formula & space group & system & functional & filled surface-state level above E$_v$ [eV] & surface LUMO depth below the bulk conduction band minimum [eV] & mean in-plane tensile surface stress [N/m] \\
\hline
orthorhombic Sr$_4$AlRuO$_8$ (strontium aluminum ruthenium oxide) & Cmmm, orthorhombic & (101) face, Sr$_4$AlRuO$_8$-terminated, with Sr$_4$AlRuO$_8$ beneath & r2SCAN meta-GGA & 0.77 & 0.11 & 1.8 \\
Sr2PO3N & Pnma & (101) surface, ending in 2 O over Sr & r2SCAN meta-GGA & 0.34 & 1.68 & 1.0 \\
monoclinic Ge(TeO$_3$)$_2$(001) slab & P2$_1$/c, monoclinic & terminated by a half layer of O, with a half layer of Ge, a half layer of O and O beneath & r2SCAN meta-GGA & 0.79 & 0.81 & -0.2 \\
CsV3O6(SeO3)2 & P63 & (10-10) surface, ending in O over half a plane of O, half a plane of O and CsVSe & r2SCAN meta-GGA & 0.57 & 0.94 & 0.3 \\
Sr2P2O7 & Pnma & (100) surface, ending in O (out of SrO) over P, 2 O, O, Sr (out of SrO), 2 O, Sr, PO, PO, Sr, 2 O and SrO & r2SCAN meta-GGA & 2.25 & 0.83 & 0.0 \\